| Compound | Symmetry | Theory | Result |
|---|---|---|---|
| Li4PtTiO6 | C2 | r2SCAN | E(VB) − E(VB−1) 0.29 eV |
| MgGaVO4 | P4122 | r2SCAN+U | F_vib(50 K) 75 meV per atom; F_vib(100 K) 74 meV per atom; F_vib(200 K) 69 meV per atom; F_vib(298 K) 57 meV per atom; F_vib(600 K) -14 meV per atom; F_vib(1000 K) -163 meV per atom |
| C6H8N10 | P21/c | r2SCAN+rVV10 | electron density-of-states effective mass 3.5 m₀; effective conduction band density of states (300 K) 1.6e+20 cm^-3; ΔE to next CB 0.00 eV; mh 5.3 m₀; hole density-of-states effective mass 8.3 m₀; NV (300 K) 6e+20 cm^-3 |
| LaYbO₃ perovskite | - | r2SCAN | electron density-of-states effective mass 19 m₀; effective conduction band density of states (300 K) 2.1e+21 cm^-3; energy offset of the next same-spin conduction band 0.00 eV; energy separation to the opposite-spin conduction band minimum 3.30 eV; mh 2.3 m₀; hole density-of-states effective mass 1.4 m₀ |